We ran r2SCAN+rVV10 on CaBi2Cu2O4Se2 (space group I4/mmm) and found that its ε2 at 0.5 eV excluding the intraband (Drude) term is 19, its ε2 at 0.75 eV excluding the intraband (Drude) term is 9.9, its ε2 at 1 eV excluding the intraband (Drude) term is 6.2, its ε2 at 1.25 eV excluding the intraband (Drude) term is 2.4, its ε2 at 1.5 eV excluding the intraband (Drude) term is 1.5 and its ε2 at 2 eV excluding the intraband (Drude) term is 1.2.
When Tl3AgPu2O9 (space group #164) is calculated with r2SCAN+U, the atomic volume is 15.9 Å³ per atom.
When Cs2ZnV3F12 (space group #166) is calculated with HSE06, the largest absolute integrated magnetization in any V atomic sphere is 1.78 μB.
When interstitial H in LiCu3I4 (space group Pnma) is calculated with r2SCAN, against HSE06's band edges, the donor level below the CBM is 2.96 eV, the defect acceptor level above the valence band edge is 1.26 eV, the ionization energy of the deepest defect level, measured from the nearer band edge is 1.26 eV and the E_f(H_i⁺, EF = E_VBM) is 1.34 eV.